DFT results

Formula; Space group; Theory; Elastic stiffness constant C11 [GPa]; Elastic stiffness constant C12 [GPa]; Elastic stiffness constant C44 [GPa]
cubic Ge1 Nb6 Sb1; Pm-3; DFT (r2SCAN); 285; 130; 63.1